DFT results

With r²SCAN+U, we obtain for Cu2 O4 Si1 (I41/amd) a total magnetic moment per atom of 0.00 μB per atom.
Calculations on the tantalum sulfide Ta3S4 (P63/m) with PET-MAD-S 1.6 (machine-learned potential) yield a cell volume per atom of 19.1 Å³/atom.